[r²SCAN] LaCu4 in I4/mmm, no. 139: mean Bader charge (La) = 1.54 e, mean Bader charge (Cu) = -0.38 e
[r²SCAN] Yb2Sn in P63/mmc, no. 194, (10-10)-oriented surface, outermost layer a half layer of Yb, subsurface YbSn: surface energy = 0.96 J/m2